DFT results

Crystal; Space group; Method; Co 3d electron count per atom (filled states); Centre of gravity of the occupied Co 3d states with respect to the Fermi energy [eV]; Rh 4d electron count per atom (filled states); Centre of gravity of the occupied Rh 4d states with respect to the Fermi energy [eV]; Ir 5d electron count per atom (filled states); Centre of gravity of the occupied Ir 5d states with respect to the Fermi energy [eV]
orthorhombic Ca2Co2Rh2IrB4; Fmmm; r2SCAN meta-GGA; 7.9; -1.70; 8.3; -3.56; 8.0; -3.29